| Crystal | Symmetry | System | Theory | Remark | Result |
|---|---|---|---|---|---|
| amorphous Co–Fe–Si–B (60 at.% Co, 19 at.% Fe, 5 at.% Si and 16 at.% B) | - | - | r2SCAN | a learned potential made the glass | vibrational contribution to the entropy at 300 K 3.05 k_B per atom; zero-point vibrational energy 47.2 meV/atom |
| Ni<sub>4</sub>AlAs<sub>3</sub> | P-6m2, #187 | - | r2SCAN | - | E<sub>hull</sub> 68 meV/atom; energy of cohesion 4.18 eV atom⁻¹; electronic density of states at the Fermi level N(E<sub>F</sub>) 0.60 per eV per atom; bare Sommerfeld coefficient 11.28 mJ/(mol K²); ρ 7.25 g cm⁻³ |
| BaLaPd4Ge2Si2 | P4/mmm | - | r2SCAN, harmonic | - | band-edge frequency ratio f<sub>upper</sub>/f<sub>lower</sub> of the first phononic bandgap calculated with r2SCAN (1 if no gap exists) 1.15; zero-point vibrational energy (ZPVE) from the r2SCAN meta-GGA 26.2 meV/atom; r2SCAN vibrational entropy at 298 K 394 J/(mol K) |
| PdCuAu<sub>2</sub> | P4/mmm, #123 | - | r2SCAN | - | E<sub>hull</sub> 13 meV/atom; energy of cohesion 3.81 eV atom⁻¹; electronic density of states at the Fermi level N(E<sub>F</sub>) 0.27 per eV per atom; bare Sommerfeld coefficient 2.52 mJ/(mol K²); ρ 15.26 g cm⁻³; formation enthalpy with spin-orbit coupling -0.113 eV atom⁻¹ |
| YCo<sub>2</sub>As<sub>2</sub> | I4/mmm, #139 | - | PBEsol+DMFT | - | γ<sub>el</sub> 38.665 mJ/(mol K²) |
| BaCu(TeO3)2 | C2/c | - | r2SCAN | - | vibrational entropy S<sub>vib</sub> at T = 50 K 38 J/(mol K); vibrational entropy S<sub>vib</sub> at T = 100 K 97 J/(mol K); vibrational entropy S<sub>vib</sub> at T = 200 K 195 J/(mol K); vibrational entropy S<sub>vib</sub> at T = 298 K 268 J/(mol K); vibrational entropy S<sub>vib</sub> at T = 600 K 421 J/(mol K); vibrational entropy S<sub>vib</sub> at T = 1000 K 543 J/(mol K) |
| WRh<sub>2</sub>Pt<sub>6</sub> | P4<sub>2</sub>/mnm, #136 | - | r2SCAN | - | E<sub>hull</sub> 0.0 meV/atom; energy of cohesion 6.12 eV atom⁻¹; electronic density of states at the Fermi level N(E<sub>F</sub>) 0.97 per eV per atom; bare Sommerfeld coefficient 20.52 mJ/(mol K²); ρ 19.31 g cm⁻³; formation enthalpy with spin-orbit coupling -0.223 eV atom⁻¹ |
| TiNb<sub>2</sub>Ge<sub>6</sub> | C222, #21 | (001) facet, 6.8 Å thick | PBEsol+DMFT | - | γ<sub>el</sub> 22.284 mJ/(mol K²) |
| YAuGa | C2/m | - | r2SCAN | - | E<sub>hull</sub> 31 meV/atom; energy of cohesion 4.35 eV atom⁻¹; electronic density of states at the Fermi level N(E<sub>F</sub>) 0.33 per eV per atom; bare Sommerfeld coefficient 2.34 mJ/(mol K²); ρ 9.54 g cm⁻³; formation enthalpy with spin-orbit coupling -0.915 eV atom⁻¹ |
| ScZrGa4 | Imm2 | - | r2SCAN | - | E<sub>hull</sub> 1 meV/atom; energy of cohesion 4.14 eV atom⁻¹; electronic density of states at the Fermi level N(E<sub>F</sub>) 0.37 per eV per atom; bare Sommerfeld coefficient 5.22 mJ/(mol K²); ρ 6.56 g cm⁻³ |
| amorphous B<sub>0.67</sub>Si<sub>0.33</sub>O<sub>x</sub> | - | - | r2SCAN+rVV10 | a learned potential made the glass | vibrational contribution to the entropy at 300 K 1.68 k_B per atom; zero-point vibrational energy 121 meV/atom |
| Ta<sub>3</sub>VN<sub>5</sub> | Cm, #8 | - | PBEsol+DMFT | - | γ<sub>el</sub> 12.492 mJ/(mol K²) |
| LaRh<sub>2</sub>Si<sub>2</sub>N | I4/mmm, #139 | - | PBEsol+DMFT | - | γ<sub>el</sub> 4.950 mJ/(mol K²) |
| Y<sub>3</sub>PdZn<sub>2</sub> | P4/mmm, #123 | -2.4% [001] uniaxial strain | PBEsol+DMFT | - | γ<sub>el</sub> 9.336 mJ/(mol K²) |
| In-alloyed Cu<sub>2</sub>Al<sub>3</sub> (In site fraction 2/12 on the Al sublattice) | - | - | r2SCAN | it fails the test of stability | excess volume relative to the pure elements 0.696 %; formation energy -0.134 eV/atom; ΔE vs. competing phases 0.058 eV/atom |
| SiAs2Te4 | R-3m | - | r2SCAN+rVV10 | - | E<sub>hull</sub> 113 meV/atom; energy of cohesion 2.93 eV atom⁻¹; electronic density of states at the Fermi level N(E<sub>F</sub>) 0.03 per eV per atom; bare Sommerfeld coefficient 0.56 mJ/(mol K²); ρ 6.09 g cm⁻³; formation enthalpy with spin-orbit coupling 0.072 eV atom⁻¹ |